Computed values

Mn₂Pt₅In [Pbam] was studied in DFT-r2SCAN, where its g(EF) equals 0.29 per eV per atom.

Within DFT-r2SCAN, Y3Mg3CuGaAl [P-6] is found to have a g(EF) of 0.40 per eV per atom.

La₃NbSb₅ [P6₃/mcm] was studied in r²SCAN+rVV10, where its g(EF) equals 0.43 per eV per atom.

Within DFT-r2SCAN, Sr₃CuGe₂ [Pnma] is found to have a g(EF) of 0.59 per eV per atom.

Y4PtCu3 [Pmm2] was studied in DFT-r2SCAN, where its g(EF) equals 0.69 per eV per atom.

Y2Au6Si3 [P-62m] was studied in DFT-r2SCAN, where its g(EF) equals 0.35 per eV per atom.

Ba4Ga3Si [Pmm2] was studied in DFT-r2SCAN, where its g(EF) equals 0.40 per eV per atom.

UTe₂Br [C2/m] was studied in r²SCAN+rVV10, where its g(EF) equals 0.34 per eV per atom.